Compound, Symmetry, Case, Method, Frequency of the lowest Γ-point optical mode (negative values denote imaginary frequencies) [cm-1]
Ca2PdSi, Amm2, -, PET-OMAD-S (machine-learned potential), 87.04
ZnO, F-43m, -1.2% uniaxial strain along [001], DFT-r2SCAN, 385.5